Simulation summary

Within PBEsol+DMFT, NbW2Mo3Co7 (space group R3m) is found to have a Sommerfeld coefficient γ of 54.99 mJ/(mol K²).